Computed values

Within HSE06+D3, trigonal ZnThN$_{2}$ in P3m1 is found to have a unit-cell volume (Z = 1) of 60.24 Å³.